{"formula": "Ca2SiO4", "sg": "P-3m1", "xc": "r2SCAN meta-GGA", "unit cell volume [Å³]": 181.0, "number of atoms in the cell": 14}
{"formula": "MgW6O12", "sg": "R3", "xc": "DFT (PBEsol)", "unit cell volume (hexagonal axes, Z = 3) [Å³]": 729.6}